{"compound": "orthorhombic perovskite GdGaO3(100) covered by tetragonal MnIr(112)", "method": "r2SCAN+rVV10", "shortest distance across [Å]": 1.84, "interface dipole [eV]": -0.344}
{"compound": "trigonal SiGe4C", "space_group": "P3m1", "method": "HISS", "lowest optical phonon at the zone centre (negative if imaginary) [cm⁻¹]": 74.20}
{"compound": "K3Ce3TiS8", "space_group": "R-3m", "method": "r2SCAN+rVV10", "calculated whole band gap of the insulating spin [eV]": 2.03}
{"compound": "triclinic MgFeAlCr3O8", "space_group": "P1", "method": "hybrid DFT (HSE06)", "sizes of the largest moments within atomic spheres (Fe) [μB]": 3.32, "sizes of the largest moments within atomic spheres (Cr) [μB]": 2.47}
{"compound": "triclinic Na4MgFe3(PO4)4", "space_group": "P-1", "method": "r2SCAN+U", "density [g/cm³]": 3.58, "energy above competing phases [meV/atom]": 0}
{"compound": "orthorhombic Fe2Pd8Pt", "space_group": "Immm", "method": "DFT (r2SCAN)", "magnetic moment [μB/atom]": 0.87}
{"compound": "TbFeO3", "space_group": "Pnma", "method": "r2SCAN+U", "mean on site force constant (Tb) [N/m]": 221, "mean on site force constant (Fe) [N/m]": 255, "mean on site force constant (O) [N/m]": 180}
{"compound": "monoclinic SrV2SbO8", "space_group": "C2/m", "method": "r2SCAN+U", "field gradient Vzz (Sr) [×10²¹ V/m²]": -8.55, "field gradient's asymmetry (Sr)": 0.69, "quadrupole coupling size (Sr) [MHz]": 63.1, "highest NQR line (Sr) [MHz]": 10.1, "field gradient Vzz (V) [×10²¹ V/m²]": 2.75, "field gradient's asymmetry (V)": 0.26}
{"compound": "calciotantite (CaTa4O11)", "system": "(11-20)-oriented surface, terminated by 2 O, with a half-occupied layer of O, 2 Ta, 2 O, Ta and 2 O beneath", "method": "DFT (r2SCAN)", "filled surface states above valence top [eV]": 0.82, "tensile surface stress averaged over directions [N/m]": 4.4}
{"compound": "VNi3Ir", "space_group": "Cm", "method": "DFT (r2SCAN)", "states at the Fermi level per eV per atom of its element (V 3d)": 1.07, "states at the Fermi level per eV per atom of its element (Ni 3d)": 1.04, "states at the Fermi level per eV per atom of its element (Ir 5d)": 0.67}
{"compound": "non-crystalline C84H16 (at.%, mass density 2.665 g cm⁻³)", "method": "r2SCAN+rVV10", "remark": "a learned potential made the glass; the glass is under strong stress", "harmonic heat capacity (500 K) [J/(g K)]": 1.33, "harmonic heat capacity (600 K) [J/(g K)]": 1.53}
{"compound": "cubic BaSrCoNiO6", "space_group": "F-43m", "method": "PET-OMat-S (machine-learned potential)", "bulk modulus [GPa]": 125}
{"compound": "rhombohedral Re6P13", "space_group": "R-3", "method": "DFT (r2SCAN)", "elastic constant (C11) [GPa]": 358, "elastic constant (C12) [GPa]": 107, "elastic constant (C13) [GPa]": 90.3, "elastic constant (C33) [GPa]": 376, "elastic constant (C44) [GPa]": 96.2, "elastic constant (C14) [GPa]": -28.6}
{"compound": "orthorhombic CaRhGe2", "space_group": "Immm", "method": "DFT (r2SCAN)", "interband ε2 (0.5 eV)": 67, "interband ε2 (0.75 eV)": 42, "interband ε2 (1 eV)": 33, "interband ε2 (1.25 eV)": 25, "interband ε2 (1.5 eV)": 22, "interband ε2 (2 eV)": 13}
{"compound": "monoclinic TaNb3As4", "space_group": "P21/m", "system": "at a pressure of 3 GPa", "method": "DFT (PBEsol)", "density of states within about 0.4 eV of the Fermi level [states/eV per atom]": 0.468}
{"compound": "orthorhombic BaHgSe2", "space_group": "Pmc21", "system": "H at an interstitial site (H_{i})", "method": "hybrid DFT (HSE06)", "transition level above valence band (+1/-1) [eV]": 1.30, "transition level below conduction band (+1/-1) [eV]": 0.27}
{"compound": "non-crystalline Hf0.89La0.11O1.803N0.095", "method": "r2SCAN+rVV10", "remark": "a learned potential made the glass; this method failed its lab check; its conductivities tend to be low", "Allen-Feldman thermal conductivity (600 K) [W/(m K)]": 0.960}
{"compound": "In2Al2P3Sb", "space_group": "R3m", "system": "-1% biaxial strain in the (11-20) plane", "method": "PET-OMat-S (machine-learned potential)", "volume [Å³/atom]": 25.5}
{"compound": "monoclinic Cu2AuF6", "space_group": "C2/c", "method": "r2SCAN+U", "energy above hull [meV/atom]": 123, "density [g/cm³]": 5.46, "formation energy with spin-orbit coupling [eV/atom]": -1.489}
{"compound": "cubic La3Cu3Bi4", "space_group": "I-43d", "system": "substitutional Zr on the La site (Zr_{La}), growth conditions most conducive to defect formation", "method": "r2SCAN+rVV10 with HSE06 band edges", "formation energy with Fermi level at valence band top (charge +1) [eV]": 0.86, "formation energy with Fermi level at valence band top (charge 0) [eV]": 1.40}
{"compound": "tetragonal VSiAs", "space_group": "P4/nmm", "method": "DFT (r2SCAN)", "shear modulus [GPa]": 123, "Young's modulus [GPa]": 293, "Poisson ratio": 0.19, "density [g/cm³]": 5.98, "hydrostatic bulk modulus [GPa]": 158, "universal anisotropy index": 0.12}
{"compound": "SnSi11", "space_group": "Pmm2", "method": "DFT-LDA", "remark": "doubtful: the gap is so narrow that the bands may be crossed or inverted", "calculated smallest direct gap [eV]": 0.177}
{"compound": "rhombohedral La2GeI2(0001) covered by hexagonal Zn(0001)", "method": "r2SCAN+rVV10", "remark": "this method failed a lab check: work of separation", "work of separation [J/m²]": 0.313}
{"compound": "RbVS3", "space_group": "Cmc21", "method": "r2SCAN+rVV10", "field gradient Vzz (Rb) [×10²¹ V/m²]": 1.34, "field gradient's asymmetry (Rb)": 0.60, "quadrupole coupling size (Rb) [MHz]": 4.32, "highest NQR line (Rb) [MHz]": 2.29, "field gradient Vzz (V) [×10²¹ V/m²]": -2.53, "field gradient's asymmetry (V)": 0.50}
{"compound": "Au2CuGa", "space_group": "Fm-3m", "method": "DFT (r2SCAN)", "elastic constant (C11) [GPa]": 145, "elastic constant (C12) [GPa]": 142, "elastic constant (C44) [GPa]": 47.1}
{"compound": "Mg5Pt10Si16", "space_group": "F-43m", "method": "DFT (r2SCAN)", "highest phonon frequency [cm-1]": 487, "mean phonon frequency [cm-1]": 232, "Debye temperature of the mean phonon frequency [K]": 446, "widest phonon gap [cm-1]": 44, "zero point energy [meV/atom]": 43.2, "isochoric specific heat at 298 K [J/(g K)]": 0.271}
{"compound": "trigonal K3Mn2SnCl9", "space_group": "P-3m1", "method": "r2SCAN+U+rVV10", "electrons per atom (filled shells, Sn 5p)": 1.4, "electrons per atom (filled shells, Cl 3p)": 5.7, "band centre from the valence band top (filled shells, Cl 3p) [eV]": -2.96}
{"compound": "triclinic FeGe(OH)6", "space_group": "P1", "method": "revPBE", "remark": "in the model cell's axes, which needn't be the real crystal's", "elastic constant C11 [GPa]": 120, "elastic constant C12 [GPa]": 28.5, "elastic constant C13 [GPa]": 31.0, "elastic constant C33 [GPa]": 125, "elastic constant C44 [GPa]": 34.2, "elastic constant C66 [GPa]": 35.0}
{"compound": "tetragonal Nb2N3", "space_group": "P42/nmc", "method": "DFT (r2SCAN)", "density [g/cm³]": 7.36, "energy above competing phases [meV/atom]": 27, "cohesive energy [eV/atom]": 6.56, "states at Fermi level [per eV per atom]": 0.22}
{"compound": "monoclinic AgV2S4", "space_group": "C2/m", "method": "DFT (r2SCAN)", "field gradient Vzz (Ag) [×10²¹ V/m²]": -3.06, "field gradient's asymmetry (Ag)": 0.98, "field gradient Vzz (V) [×10²¹ V/m²]": 2.36, "field gradient's asymmetry (V)": 0.38, "quadrupole coupling size (V) [MHz]": 2.97, "highest NQR line (V) [MHz]": 0.626}
{"compound": "tetragonal Lu2WMo", "space_group": "P4mm", "system": "in the unit cell of Sc2WMo", "method": "DFT (PBEsol)", "density of states within about 0.2 eV of the Fermi level [states/eV per atom]": 0.757, "mean Fermi velocity [10⁵ m/s]": 3.835}
{"compound": "monoclinic SrSnGeO5", "space_group": "C2/c", "method": "DFT (r2SCAN)", "formation energy [eV/atom]": -2.29}